When electrons in Ba4Te3Se (space group Cmmm) is calculated with r²SCAN+SOC, the S (300 K, doping 1e+18 cm⁻³) is -491 μV/K, the S (300 K, doping 1e+19 cm⁻³) is -296 μV/K, the S (300 K, doping 1e+20 cm⁻³) is -122 μV/K and the S (300 K, doping 1e+21 cm⁻³) is -32 μV/K.
We ran r2SCAN on InB5O8(OH)2 (space group C2, No. 5) and found that its dimensionless Fröhlich coupling strength for electrons is 2.77, its E_b (electron polaron) is 335 meV, its polaronic electron mass is 2.3 m_0, its Fröhlich coupling constant α for holes is 7.17 and its mean longitudinal optical phonon energy is 116 meV.
When Sr3Ga11 (space group Immm, No. 71) is calculated with r2SCAN, the Ga 4s PDOS per atom integrated over occupied states is 1.2, the barycentre of the filled part of the Ga 4s band referenced to the Fermi energy is -6.10 eV, the Ga 4p PDOS per atom integrated over occupied states is 2.2 and the barycentre of the filled part of the Ga 4p band referenced to the Fermi energy is -3.19 eV.
Experiment gives unstrained Se (P3121) a band gap of 1.8 eV (0 K). We ran HSE06+D3 on trigonal Se (-2.25% biaxial strain in the (10-10) plane) and found that its calculated energy band gap is 2.1 eV.
We ran r2SCAN on YV2Si2 (space group I4/mmm, No. 139) and found that its formation energy is -0.7 eV/atom.
When YFeSn3 (space group Amm2, No. 38) is calculated with r2SCAN, the unsigned on-site spin magnetic moment (Fe, w/ SOC) is 2.57 Bohr magnetons.
When CuGeAs2 (space group I-42d) is calculated with r2SCAN, the total magnetic moment per atom is 0.0 Bohr magnetons per atom.
When alpha-quartz-type BAsO4 (at 600 K) is calculated with r2SCAN, the a-axis phonon thermal conductivity κ_ph is 4.1 W m⁻¹ K⁻¹, the LTC along the b-axis is 4.1 W m⁻¹ K⁻¹ and the lattice thermal conductivity along the c axis is 7.5 W m⁻¹ K⁻¹.
We ran a dielectric-dependent hybrid+SOC on a β-(AlxGa1−x)2O3 (x = 0.25)/β-Al0.5In0.25Ga1.25O3 heterostructure on β-Al0.5In0.25Ga1.25O3(010) (remark: this method failed a lab check: barrier for holes) and found that its valence band offset E_v(β-Al0.5Ga1.5O3) − E_v(β-Al0.5In0.25Ga1.25O3) is -0.031 eV.
When MgCuP (space group P4/nmm, No. 129) is calculated with r2SCAN, the directional harmonic mean hole mass ⟨1/m_h*⟩⁻¹ is 0.197 m_0 and the relative energy vs. the F-43m polymorph is -31.89 meV per atom.
We ran r2SCAN on Mg2Ni6B (space group Fm-3m, No. 225) and found that its bulk elastic modulus is 166 GPa.
We ran r2SCAN on VRu4Ga3 (space group I4/mmm, No. 139) and found that its λ_dip (reflectance) is 690 nm and its dip reflectance is 52 %.